## ZrTaVO6 [P42nm]
r2SCAN+U results
Zr-site V_zz: 6.91 ×10²¹ V/m²
Zr quadrupolar asymmetry parameter η_Q: 0.04
magnitude of the Zr quadrupole coupling constant: 29.4 MHz
maximum zirconium nuclear quadrupole resonance (NQR) frequency: 8.82 MHz
Ta-site V_zz: 13.8 ×10²¹ V/m²
Ta quadrupolar asymmetry parameter η_Q: 0.84

## TaW7 [R-3m]
r²SCAN results
Ta-site V_zz: 3.58 ×10²¹ V/m²
Ta quadrupolar asymmetry parameter η_Q: 0.00
magnitude of the Ta quadrupole coupling constant: 274 MHz
maximum tantalum nuclear quadrupole resonance (NQR) frequency: 58.8 MHz

## AlCrV [P3m1]
r²SCAN results
V-site V_zz: -1.31 ×10²¹ V/m²
V quadrupolar asymmetry parameter η_Q: 0.00
magnitude of the V quadrupole coupling constant: 1.64 MHz
maximum vanadium nuclear quadrupole resonance (NQR) frequency: 0.352 MHz
Cr-site V_zz: -0.59 ×10²¹ V/m²
Cr quadrupolar asymmetry parameter η_Q: 0.00

## YMg3Ni2 [C2/m]
r²SCAN results
Y-site V_zz: -3.79 ×10²¹ V/m²
Y quadrupolar asymmetry parameter η_Q: 0.76

## BaNi2Zn9 [I41/amd]
r²SCAN results
Ba-site V_zz: 0.80 ×10²¹ V/m²
Ba quadrupolar asymmetry parameter η_Q: 0.00
magnitude of the Ba quadrupole coupling constant: 4.55 MHz
maximum barium nuclear quadrupole resonance (NQR) frequency: 2.27 MHz
Ni-site V_zz: 2.66 ×10²¹ V/m²
Ni quadrupolar asymmetry parameter η_Q: 0.23

## PdZr5 [P4/mmm]
r²SCAN results
Pd-site V_zz: -5.02 ×10²¹ V/m²
Pd quadrupolar asymmetry parameter η_Q: 0.00
magnitude of the Pd quadrupole coupling constant: 80.0 MHz
maximum palladium nuclear quadrupole resonance (NQR) frequency: 24.0 MHz

## AlCu2Y2 [Immm]
r²SCAN results
Al-site V_zz: 0.78 ×10²¹ V/m²
Al quadrupolar asymmetry parameter η_Q: 0.29
magnitude of the Al quadrupole coupling constant: 2.75 MHz
maximum aluminum nuclear quadrupole resonance (NQR) frequency: 0.811 MHz

## LaMg2MnN4 [Pmn21]
r²SCAN results
La-site V_zz: 10.2 ×10²¹ V/m²
La quadrupolar asymmetry parameter η_Q: 0.04
magnitude of the La quadrupole coupling constant: 50.9 MHz
maximum lanthanum nuclear quadrupole resonance (NQR) frequency: 10.9 MHz
Mg-site V_zz: -0.96 ×10²¹ V/m²
Mg quadrupolar asymmetry parameter η_Q: 0.73